| Crystal | Space group | Functional | Remark | Result |
|---|---|---|---|---|
| MnPdF4 | R-3 | r2SCAN+U+rVV10 | - | density 5.41 g/cm³; energy relative to competing phases 24 meV per atom |
| filled skutterudite Fe<sub>4</sub>SrSb<sub>12</sub> | - | r2SCAN | - | density 7.50 g/cm³; energy relative to competing phases 41 meV per atom; atomisation energy per atom 3.10 eV atom⁻¹; electronic density of states at the Fermi level N(E<sub>F</sub>) 0.27 per eV per atom |
| MgCa<sub>3</sub>S<sub>4</sub> | Cmmm | r2SCAN | - | density 2.598 g/cm³; nearest-neighbor distance averaged over all atoms 2.755 Å; lattice constant a 7.898 Å; cell length b 11.18 Å; unit-cell edge length c 3.950 Å; S–neighbour distance averaged over the 6 closest atoms 2.794 Å |
| amorphous Ge24Se54Te22 | - | r2SCAN+rVV10 | a learned potential made the glass | density 4.53 g/cm³ |